Simulation summary

## CuZn2AlTe4 (I-42m), wavelength: 248
HSE06 hybrid DFT results
HSE06 refractive index at 248 nm: 3.27
double refraction at 248 nm calculated from HSE06 hybrid-functional bands: 0.022